First-principles data

Crystal, Space group, Case, Functional, Result
La5Ag2, C2/c, -, DFT (r2SCAN), average QTAIM charge of La 0.75 e; average QTAIM charge of Ag -1.86 e
InBr3, C2/m, "sheet, 1 layer", BEEF-vdW, computed E_g (direct) 2.768 eV
La3Ta2N5Se2, I4/mmm, holes, HSE06 with spin–orbit coupling, Seebeck coefficient α for a doping density of 1e+18/cm³ at 900 K 127 μV/K; Seebeck coefficient α for a doping density of 1e+19/cm³ at 900 K 405 μV/K; Seebeck coefficient α for a doping density of 1e+20/cm³ at 900 K 231 μV/K; Seebeck coefficient α for a doping density of 1e+21/cm³ at 900 K 105 μV/K
CaYIr, F-43m, -, DFT (r2SCAN), CIE L* 73; CIELAB red-green coordinate a* 17; b* (CIELAB color) 11; chroma in the CIE L*a*b* colour space 20